First-principles data

compound  space group  functional  result
InGa2N3  Cmc2_1, No. 36  r2SCANh  unit cell volume 300.2 Å³; number of formula units Z 4; volume per atom 12.51 Å³
Ba5Mn2O9  Imm2  r2SCAN+U  unit cell volume (Z = 2) 513.6 Å³; volume per atom 16.05 Å³
Ga6P2AsSb3  P3m1  r2SCAN  cell volume V (12 atoms) 298.9 Å³
Fe7NiRh  R3  r2SCAN  conventional cell volume (hexagonal axes) 325.1 Å³; number of formula units Z 3